First-principles data

| Crystal | Symmetry | Functional | Ac 6d electron count per atom (filled states) | Ac 5f electron count per atom (filled states) | VBM-referenced center of mass of the occupied Ac 5f partial DOS [eV] | S 3p electron count per atom (filled states) | VBM-referenced center of mass of the occupied S 3p partial DOS [eV] |
|---|---|---|---|---|---|---|---|
| NaCa2AcS4 | P2/m | r2SCAN+rVV10 | 1.9 | 0.5 | -2.30 | 5.1 | -1.36 |